Computed values

At the r²SCAN+rVV10 level, Bi2O3 in I4/mmm, No. 139 shows a conventional cell volume (10 atoms) of 172.7 Å³ and a volume per atom of 17.27 Å³. At the r²SCAN level, K2CO3 in P63/mmc shows a cell volume (12 atoms) of 195.0 Å³ and a volume per atom of 16.25 Å³.